Calculations on manganese(III) orthophosphate (MnPO4) (C2/c) with r2SCAN+U yield a Mn RMS displacement per axis at 0 K of 0.040 angstrom, a P RMS displacement per axis at 0 K of 0.038 angstrom and an O RMS displacement per axis at 0 K of 0.055 angstrom.